According to DFT-HSE06, C<sub>18</sub>H<sub>18</sub>N<sub>8</sub>Pd (space group No. 2) has a computed bandgap energy of 3.27 eV.